Computed values

We ran PBEsol+DMFT at 600 K with a fixed double counting on Nb3Ga2C [P4_132] and found that its magnetic ions' share of the states at the poorer edge of the gap by DMFT, taken as 0 if there is no gap or a wide band sets it is 0.00 % and its electronic heat capacity coefficient by DMFT is 3.36 mJ/(mol K²).

We ran r²SCAN+DMFT at 600 K with a fixed double counting on Gd3Ni6Ga2 [Im-3m] and found that its magnetic ions' share of the states at the poorer edge of the gap by DMFT, taken as 0 if there is no gap or a wide band sets it is 0.00 % and its electronic heat capacity coefficient by DMFT is 28 mJ/(mol K²).

When Ni5Al3 [Cmmm] is calculated with r²SCAN+DMFT at 600 K with a fixed double counting, the magnetic ions' share of the states at the poorer edge of the gap by DMFT, taken as 0 if there is no gap or a wide band sets it is 0.00 % and the electronic heat capacity coefficient by DMFT is 10.08 mJ/(mol K²).

We ran r²SCAN+DMFT at 600 K with a fixed double counting on FeGaGe [Fddd] and found that its magnetic ions' share of the states at the poorer edge of the gap by DMFT, taken as 0 if there is no gap or a wide band sets it is 0.00 % and its electronic heat capacity coefficient by DMFT is 27.6 mJ/(mol K²).

Experimentally, VC0.5 (alloy, orthorhombic, Pbcn) has a Sommerfeld coefficient of 2.27 mJ/(mol K²). We ran r²SCAN+DMFT at 600 K with a fixed double counting on vanadium hemicarbide (V2C) [P-3m1] and found that its magnetic ions' share of the states at the poorer edge of the gap by DMFT, taken as 0 if there is no gap or a wide band sets it is 0.00 % and its electronic heat capacity coefficient by DMFT is 2.76 mJ/(mol K²).

When ZrFe4Ge2 [Pnnm] is calculated with PBEsol+DMFT at 600 K with a fixed double counting, the magnetic ions' share of the states at the poorer edge of the gap by DMFT, taken as 0 if there is no gap or a wide band sets it is 0.00 % and the electronic heat capacity coefficient by DMFT is 190.4 mJ/(mol K²).

We ran PBEsol+DMFT at 600 K with a fixed double counting on TaNi2Te3 [P2_1/m] and found that its magnetic ions' share of the states at the poorer edge of the gap by DMFT, taken as 0 if there is no gap or a wide band sets it is 0.00 % and its electronic heat capacity coefficient by DMFT is 6.72 mJ/(mol K²).

When Cr5B3 [I4/mcm] is calculated with r²SCAN+DMFT at 600 K with a fixed double counting, the magnetic ions' share of the states at the poorer edge of the gap by DMFT, taken as 0 if there is no gap or a wide band sets it is 0.00 % and the electronic heat capacity coefficient by DMFT is 15.52 mJ/(mol K²).

We ran r²SCAN+DMFT at 600 K with a fixed double counting on Nb3Zn3N [Fd-3m] and found that its magnetic ions' share of the states at the poorer edge of the gap by DMFT, taken as 0 if there is no gap or a wide band sets it is 0.00 % and its electronic heat capacity coefficient by DMFT is 13.23 mJ/(mol K²).

We ran PBEsol+DMFT at 600 K with a fixed double counting on CoGa2 [P4/mmm] and found that its magnetic ions' share of the states at the poorer edge of the gap by DMFT, taken as 0 if there is no gap or a wide band sets it is 0.00 % and its electronic heat capacity coefficient by DMFT is 4.77 mJ/(mol K²).

We ran PBEsol+DMFT at 600 K with a fixed double counting on YTh3Cr8Al6C6 [Cm] (double counting: fixed, bands: pbesol, kelvin: 600) and found that its magnetic ions' share of the states at the poorer edge of the gap by DMFT, taken as 0 if there is no gap or a wide band sets it is 0.00 % and its electronic heat capacity coefficient by DMFT is 98 mJ/(mol K²).

We ran r²SCAN+DMFT at 600 K with a fixed double counting on Ti5Co8Ir2In5 [I4/m] (double counting: fixed, bands: r2scan, kelvin: 600) and found that its magnetic ions' share of the states at the poorer edge of the gap by DMFT, taken as 0 if there is no gap or a wide band sets it is 0.00 % and its electronic heat capacity coefficient by DMFT is 116 mJ/(mol K²).